First-principles data

Within r2SCAN+rVV10, AgSeTe₂ (space group I4mm, tetragonal) is found to have a wavelength (dip in reflectance) of 560 nm and a reflectance (dip in reflectance) of 70 %.

GePtSiY₂ (space group C2/m, monoclinic) was studied in r²SCAN, where its net spin moment (with spin-orbit coupling) equals 0.49 μB per formula unit.

Pr5Fe2O12 (space group C2/m) was studied in r2SCAN+U, where its nearest neighbours (Fe–O) equals 1.84 Å and its nearest neighbours (Pr–O) equals 2.39 Å.

Within PET-OMat-S (machine-learned potential), c-HfO₂ is found to have a lowest optical phonon at the zone centre (negative if imaginary) of 235.1 cm⁻¹.

Within r2SCAN shifted to the HSE06 gap with spin–orbit coupling, CsKPo (space group P4/nmm, tetragonal) is found to have a refractive index at long wavelengths of 2.12, an electronic permittivity of 4.51, a refractive index at 589 nm of 2.43, a birefringence at long wavelengths of 0.051, a birefringence at 589 nm of 0.135 and an onset of direct absorption at 1 per μm of 1.84 eV.

The (210) surface of In4SbAsP2 (space group C2) was studied in r2SCAN+rVV10, where its surface energy equals 0.71 J/m².

Within r2SCAN+rVV10 and r2SCAN, Mg2Sn2As3P (space group C2) is found to have a largest shear thickness coupling k2 of 0.3 %, a largest clamped film e31f of 0.13 C/m² and a largest harvesting figure of 0.2 GPa.

a Re(0001)/Ti-terminated PbTiO₃(100) stack was studied in r2SCAN+rVV10, where its spacing equals 2.14 Å.

The neutral point defect V_Sr in AuInSr (space group Pnma, orthorhombic) (strontium chemical potential at its upper limit) was studied in r²SCAN, where its unrelaxed formation energy equals 2.62 eV.

N-type conduction in Ag₂GeSe₄Sr (space group I222, orthorhombic) was studied in HSE06 with spin–orbit coupling, where its Seebeck coefficient at 900 K (doping 1e+18 per cm³) equals -454 μV/K, its Seebeck coefficient at 900 K (doping 1e+19 per cm³) equals -361 μV/K, its Seebeck coefficient at 900 K (doping 1e+20 per cm³) equals -186 μV/K and its Seebeck coefficient at 900 K (doping 1e+21 per cm³) equals -93 μV/K.

YMg3Pd12 (space group P4/mmm) was studied in r²SCAN, where its reflectance (450 nm) equals 58 %, its reflectance (550 nm) equals 52 %, its reflectance (633 nm) equals 52 % and its reflectance (650 nm) equals 52 %.

melt-quenched amorphous (TiO₂)₀.₅₉(PbO)₀.₄₁ was studied in r2SCAN+rVV10 (remark: a learned potential made the glass; this method failed its lab check; its conductivities tend to be low), where its Allen-Feldman thermal conductivity (600 K) equals 0.781 W/(m K).

SnTeTl₂ (space group I4̄2d, tetragonal) (keeping the In₂SnTe lattice) was studied in r²SCAN, where its mean distance to the nearest neighbour equals 2.835 Å and its mean distance from the Tl site to its 4 nearest neighbours equals 2.877 Å.

Within GGA-PBEsol, InN₄ScY₂ (space group Cm, monoclinic) is found to have a transverse speed of sound in a polycrystal of 4.073 km/s and an elastic Debye temperature of 571.1 K.

Within r²SCAN, Co₂Pd₂Si (space group Cmmm, orthorhombic) is found to have a density of 8.673 g/cm³, a mean distance to the nearest neighbour of 2.381 Å, a lattice constant a of 3.631 Å, a lattice constant b of 9.568 Å, a lattice constant c of 3.954 Å and a mean distance from the Co site to its 11 nearest neighbours of 2.639 Å.

Holes in CrO2F2 (space group P21/c) was studied in HSE06 with spin–orbit coupling (remark: The holes are so heavy that they may hop rather than move in bands, which the calculation assumes), where its highest power factor over relaxation time (300 K) equals 6.7 ×10¹⁰ W/(m K² s), its highest power factor over relaxation time (600 K) equals 6.1 ×10¹⁰ W/(m K² s) and its highest power factor over relaxation time (900 K) equals 5.4 ×10¹⁰ W/(m K² s).